With r²SCAN, we obtain for S1 Sc1 Se1 (space group P1̄) a bulk over shear modulus of 1.75, a longitudinal sound speed of 4.99 km/s, a transverse sound speed of 2.84 km/s, a mean sound speed of 3.16 km/s, a Debye temperature of 339 K and a minimum lattice thermal conductivity of 0.77 W/(m K).
With r2SCAN+rVV10, we obtain for Cu1 O3 S1 (space group C2/m) a bulk over shear modulus of 2.00, a longitudinal sound speed of 3.83 km/s, a transverse sound speed of 2.10 km/s, a mean sound speed of 2.34 km/s, a Debye temperature of 295 K and a minimum lattice thermal conductivity of 0.80 W/(m K).
Calculations on Ga4 La1 Zn2 (space group Cmmm) with r²SCAN (remark: metallic, and in good metals electrons carry most of the heat) yield a bulk over shear modulus of 2.59, a longitudinal sound speed of 4.04 km/s, a transverse sound speed of 2.04 km/s, a mean sound speed of 2.28 km/s, a Debye temperature of 254 K and a minimum lattice thermal conductivity of 0.63 W/(m K).
With r2SCAN+U, we obtain for Tl3VF6 (space group R-3m) a bulk over shear modulus of 2.53, a longitudinal sound speed of 2.53 km/s, a transverse sound speed of 1.29 km/s, a mean sound speed of 1.44 km/s, a Debye temperature of 160 K and a minimum lattice thermal conductivity of 0.39 W/(m K).
With r²SCAN, we obtain for Ag2 Cr2 Mn1 S6 (space group C2/m) a bulk over shear modulus of 2.92, a longitudinal sound speed of 3.97 km/s, a transverse sound speed of 1.92 km/s, a mean sound speed of 2.16 km/s, a Debye temperature of 235 K and a minimum lattice thermal conductivity of 0.58 W/(m K).
Calculations on Cu3 Ga2 Pt4 (space group C2/m) with r²SCAN (remark: metallic, and in good metals electrons carry most of the heat) yield a bulk over shear modulus of 3.99, a longitudinal sound speed of 4.26 km/s, a transverse sound speed of 1.85 km/s, a mean sound speed of 2.09 km/s, a Debye temperature of 259 K and a minimum lattice thermal conductivity of 0.77 W/(m K).
Calculations on Ca2 Mo1 O6 W1 (space group P2₁/c) with r2SCAN+U yield a bulk over shear modulus of 2.27, a longitudinal sound speed of 6.67 km/s, a transverse sound speed of 3.51 km/s, a mean sound speed of 3.93 km/s, a Debye temperature of 509 K and a minimum lattice thermal conductivity of 1.4 W/(m K).
With r²SCAN, we obtain for ordered CaSe₀.₅S₀.₅ (space group P4/mmm) a bulk over shear modulus of 1.43, a longitudinal sound speed of 5.81 km/s, a transverse sound speed of 3.49 km/s, a mean sound speed of 3.86 km/s, a Debye temperature of 395 K and a minimum lattice thermal conductivity of 0.84 W/(m K).
With r²SCAN, we obtain for MgPdSi (space group P21/c) (remark: metallic, and in good metals electrons carry most of the heat) a bulk over shear modulus of 2.87, a longitudinal sound speed of 5.28 km/s, a transverse sound speed of 2.58 km/s, a mean sound speed of 2.89 km/s, a Debye temperature of 339 K and a minimum lattice thermal conductivity of 0.90 W/(m K).
With r2SCAN+rVV10, we obtain for Mo1 Se3 Te1 W1 (space group P3m1) a bulk over shear modulus of 1.38, a longitudinal sound speed of 3.42 km/s, a transverse sound speed of 2.08 km/s, a mean sound speed of 2.30 km/s, a Debye temperature of 245 K and a minimum lattice thermal conductivity of 0.54 W/(m K).
With r2SCAN+U+rVV10, we obtain for Cl3 Mo1 Se1 (space group C2/c) a bulk over shear modulus of 2.05, a longitudinal sound speed of 2.78 km/s, a transverse sound speed of 1.51 km/s, a mean sound speed of 1.68 km/s, a Debye temperature of 172 K and a minimum lattice thermal conductivity of 0.38 W/(m K).
With r²SCAN, we obtain for Sn1 Zr3 (space group Cmcm) (remark: metallic, and in good metals electrons carry most of the heat) a bulk over shear modulus of 2.25, a longitudinal sound speed of 4.77 km/s, a transverse sound speed of 2.52 km/s, a mean sound speed of 2.82 km/s, a Debye temperature of 298 K and a minimum lattice thermal conductivity of 0.69 W/(m K).
Calculations on Al1 Ba2 La1 Te5 (space group Cmc2₁) with r2SCAN+rVV10 yield a bulk over shear modulus of 1.94, a longitudinal sound speed of 3.12 km/s, a transverse sound speed of 1.73 km/s, a mean sound speed of 1.92 km/s, a Debye temperature of 172 K and a minimum lattice thermal conductivity of 0.33 W/(m K).
Calculations on Cu1 Ga3 Sc2 (space group Pmm2) with r²SCAN (remark: metallic, and in good metals electrons carry most of the heat) yield a bulk over shear modulus of 1.46, a longitudinal sound speed of 5.57 km/s, a transverse sound speed of 3.33 km/s, a mean sound speed of 3.69 km/s, a Debye temperature of 427 K and a minimum lattice thermal conductivity of 1.0 W/(m K).
Calculations on double half-Heusler Ti2FeNiSb2 (space group I-42d) with r²SCAN yield a bulk over shear modulus of 1.85, a longitudinal sound speed of 5.87 km/s, a transverse sound speed of 3.29 km/s, a mean sound speed of 3.66 km/s, a Debye temperature of 424 K and a minimum lattice thermal conductivity of 1.0 W/(m K).
With r²SCAN, we obtain for Ca2 Ge3 Mn1 Pd4 (space group P4̄m2) (remark: metallic, and in good metals electrons carry most of the heat) a bulk over shear modulus of 3.81, a longitudinal sound speed of 4.38 km/s, a transverse sound speed of 1.93 km/s, a mean sound speed of 2.18 km/s, a Debye temperature of 244 K and a minimum lattice thermal conductivity of 0.65 W/(m K).
With r²SCAN, we obtain for Se7 Y4 (space group P4̄2m) (remark: metallic, and in good metals electrons carry most of the heat) a bulk over shear modulus of 1.86, a longitudinal sound speed of 4.79 km/s, a transverse sound speed of 2.68 km/s, a mean sound speed of 2.98 km/s, a Debye temperature of 307 K and a minimum lattice thermal conductivity of 0.68 W/(m K).
With r²SCAN, we obtain for Ca1 Ir3 Si2 (space group P6/mmm) (remark: metallic, and in good metals electrons carry most of the heat) a bulk over shear modulus of 1.84, a longitudinal sound speed of 5.47 km/s, a transverse sound speed of 3.07 km/s, a mean sound speed of 3.42 km/s, a Debye temperature of 402 K and a minimum lattice thermal conductivity of 1.0 W/(m K).
With r²SCAN, we obtain for Ca(SCN)2 (space group C2/c) a bulk over shear modulus of 1.72, a longitudinal sound speed of 5.19 km/s, a transverse sound speed of 2.97 km/s, a mean sound speed of 3.30 km/s, a Debye temperature of 380 K and a minimum lattice thermal conductivity of 0.93 W/(m K).
Calculations on P2 Pu1 S6 (space group P4₂/m) with r2SCAN+rVV10 yield a bulk over shear modulus of 1.97, a longitudinal sound speed of 3.29 km/s, a transverse sound speed of 1.81 km/s, a mean sound speed of 2.02 km/s, a Debye temperature of 205 K and a minimum lattice thermal conductivity of 0.45 W/(m K).
With r²SCAN, we obtain for Cu3AsSe2S2 (space group Fmm2) a bulk over shear modulus of 2.42, a longitudinal sound speed of 4.72 km/s, a transverse sound speed of 2.44 km/s, a mean sound speed of 2.73 km/s, a Debye temperature of 301 K and a minimum lattice thermal conductivity of 0.73 W/(m K).
With r²SCAN, we obtain for C1 Ge1 Ta1 V1 (space group P6₃mc) (remark: metallic, and in good metals electrons carry most of the heat) a bulk over shear modulus of 1.92, a longitudinal sound speed of 5.88 km/s, a transverse sound speed of 3.26 km/s, a mean sound speed of 3.63 km/s, a Debye temperature of 460 K and a minimum lattice thermal conductivity of 1.2 W/(m K).
With r²SCAN, we obtain for O6 Si2 Zr1 (space group C2/c) a bulk over shear modulus of 1.75, a longitudinal sound speed of 7.11 km/s, a transverse sound speed of 4.05 km/s, a mean sound speed of 4.50 km/s, a Debye temperature of 572 K and a minimum lattice thermal conductivity of 1.5 W/(m K).
With r2SCAN+rVV10, we obtain for ordered SnTe₀.₂₅Se₀.₇₅ (space group Pm) a bulk over shear modulus of 1.85, a longitudinal sound speed of 3.31 km/s, a transverse sound speed of 1.85 km/s, a mean sound speed of 2.06 km/s, a Debye temperature of 202 K and a minimum lattice thermal conductivity of 0.42 W/(m K).